Simulation summary

| Compound | Space group | Functional | Calculated minimum direct band gap [eV] | ρ [g/cm³] | Energy relative to the most stable decomposition products [meV/atom] |
|---|---|---|---|---|---|
| Pb3TiO6 | R3 | hybrid DFT (HSE06) | 2.91 | 6.65 | 57 |